First-principles data

Within PBEsol, orthorhombic SrYGa₂ (Amm2) is found to have a volume of the conventional unit cell of 211.5 Å³ and a number of formula units Z of 2. Within r²SCAN, orthorhombic PtBiSe (Pmn2₁) is found to have a volume of the conventional unit cell (6 atoms) of 143.3 Å³.